First-principles data

Boltzmann equation in r2SCAN, with Ta's mass set to 112.4 run on sulvanite-type Cu3TaS4 in P-43m, temperature: 300, mass of: Ta, mass: 112.4 finished: relative coherence contribution to the lattice thermal conductivity at 300 K (BTE, r2SCAN, one element's mass changed) = 2.43 %, r2SCAN BTE 4ph share of heat-carrying phonon scattering at T = 300 K with mass substitution on one element = 10.1 %, mean free path above which phonons carry half of the heat at 300 K (Boltzmann transport equation, r²SCAN, altered mass for one element) = 63.2 nm, lattice thermal conductivity along the a axis at 300 K from the Boltzmann transport equation in r2SCAN with the atomic mass of one element changed = 4.67 W/(m K), phonon thermal conductivity along the b axis at T = 300 K from r²SCAN Boltzmann transport calculations with the mass of one atomic species modified = 4.67 W/(m K), κ_L along c at 300 K (r2SCAN BTE, mass of one atomic species changed) = 4.67 W/(m K)
r2SCAN+rVV10 run on LiTlThS3 in Cmcm finished: V/N = 25 Å³/atom
DFT-r2SCAN run on orthorhombic Mg2ZnSb2 in Ibam, #72 (remark: without LO-TO splitting) finished: highest Γ-point phonon frequency = 205 cm^-1
r2SCAN with HSE06 band edges run on orthorhombic LiTaO3 in Pnma, #62, fluorine at the oxygen position (F_{O}), site 4c at 0.39 0.25 0.69 (remark: further charges may be stable) finished: number of unpaired electrons per defect of charge +1 = 0.00, number of unpaired electrons per defect of charge 0 = 1
DD-RSH-CAM run on tetragonal BaSr3Ti4O12 in I4mm, #107, oxygen vacancy (V_{O}), site 8c at 0.25 0.25 0.51 (remark: further charges may be stable; By its imaginary polar vibration the perfect crystal would distort at 0 K, and these numbers are for the undistorted form) finished: (2+/+) defect level above the top of the valence band = 3.79 eV
DFT-PBEsol run on AuCu5P in P4/mmm finished: V/N = 13 Å³/atom
DFT-r2SCAN run on rhombohedral Y3Ni8Al in R3m, #160 finished: worst-axis ρ_0λ = 23.4 ×10⁻¹⁶ Ω m²
HSE06 + spin-orbit coupling run on Zr3O3N2 in Cm, holes finished: absolute Seebeck coefficient S(T = 600 K) at doping level N = 1e+18 cm⁻³ = 762 μV K⁻¹, absolute Seebeck coefficient S(T = 600 K) at doping level N = 1e+19 cm⁻³ = 563 μV K⁻¹, absolute Seebeck coefficient S(T = 600 K) at doping level N = 1e+20 cm⁻³ = 365 μV K⁻¹, absolute Seebeck coefficient S(T = 600 K) at doping level N = 1e+21 cm⁻³ = 167 μV K⁻¹
r2SCAN+U run on 2H-AgCoO2 in P63/mmc finished: V/N = 11 Å³/atom
r2SCAN+U run on monoclinic WP2O7 in P2_1, #4 finished: b-axis hole effective mass = 6.7 m_e, effective hole mass along a direction 9° from the a axis = 11 m_e, hole eff. mass (9° from ab-plane normal) = 26 m_e
r2SCAN+rVV10 run on a-Hf30.3Sc6.7O47.9N15.1 (remark: a learned potential made the glass) finished: constant-volume specific heat (harmonic approximation, 500 K) = 0.333 J g⁻¹ K⁻¹, constant-volume specific heat (harmonic approximation, 600 K) = 0.344 J g⁻¹ K⁻¹
DFT-r2SCAN run on orthorhombic LiHSeO3 in P2_12_12_1, #19 finished: frequency of the most intense Raman mode = 573 cm^-1, % of total integrated Raman intensity in the dominant peak = 14, Raman scattering efficiency S of the strongest mode = 76 ×10⁻⁹ per cm per sr, sum of the scattering efficiencies of all Raman lines = 530 ×10⁻⁹ per cm per sr, isotropic average of the electronic dielectric tensor = 2.66
HSE06 + spin-orbit coupling run on Y3TaO7 in P-1, electrons finished: absolute Seebeck coefficient S(T = 900 K) at doping level N = 1e+18 cm⁻³ = -742 μV K⁻¹, absolute Seebeck coefficient S(T = 900 K) at doping level N = 1e+19 cm⁻³ = -544 μV K⁻¹, absolute Seebeck coefficient S(T = 900 K) at doping level N = 1e+20 cm⁻³ = -346 μV K⁻¹, absolute Seebeck coefficient S(T = 900 K) at doping level N = 1e+21 cm⁻³ = -153 μV K⁻¹
DFT-r2SCAN run on monoclinic SrAl2O4 in C2, #5, (001) surface, Al-terminated, with O beneath, from the bulk band edges finished: surface electron affinity χ = 2.0 eV
DFT-HSE06 run on β-KBH4, potassium vacancy (V_{K}) finished: (3+/+) defect level above the top of the valence band = 1.76 eV, (3+/+) defect level below the bottom of the conduction band = 5.64 eV, (+/-) defect level above the top of the valence band = 2.98 eV, (+/-) defect level below the bottom of the conduction band = 4.42 eV
rVV10 run on monoclinic MoVS3Se in Pm, #6 finished: V/N = 19 Å³/atom
r2SCAN+rVV10 run on monoclinic P2WO8 in C2/m, #12, arsenic at the phosphorus position (As_{P}) (site 2 of 2), 1 in 8 (remark: doubtful) finished: energy of substitution = 4.2 eV
DFT-r2SCAN run on NaNb13O33 in C2/m finished: hydrostatic bulk modulus = 164 GPa
DFT-r2SCAN run on Sr2Au6Ge3 in P-62m finished: interband imaginary permittivity ε″ at 3 eV = 10, interband imaginary permittivity ε″ at 5 eV = 5.1
DFT-r2SCAN run on orthorhombic HfIrSi in Pnma, #62 finished: ΔH_f = -1.2 eV per atom
DFT-r2SCAN run on R-phase BiFeO3, -1% biaxial strain in the (0001) plane finished: calculated band gap = 1.9 eV
DFT-r2SCAN run on tetragonal La8RuAu5 in I-4, #82 finished: La-5d N(E_F) per eV per La atom = 1.34, La-4f N(E_F) per eV per La atom = 0.14, Ru-4d N(E_F) per eV per Ru atom = 0.28, Au-5d N(E_F) per eV per Au atom = 0.077
DFT-r2SCAN run on tetragonal BaNi2SnSb in P4/nmm, #129 finished: interband imaginary permittivity ε″ at 0.5 eV = 45, interband imaginary permittivity ε″ at 0.75 eV = 33, interband imaginary permittivity ε″ at 1 eV = 24, interband imaginary permittivity ε″ at 1.25 eV = 16, interband imaginary permittivity ε″ at 1.5 eV = 13, interband imaginary permittivity ε″ at 2 eV = 8.3
r2SCAN+rVV10 run on monoclinic HfI2Cl2 in P2/c, #13 finished: effective mass m_n* for electrons 16° away from [101] = 2.2 m_e, conduction-band effective mass along b = 3.8 m_e, effective mass m_n* for electrons 14° away from [10−1] = 4.2 m_e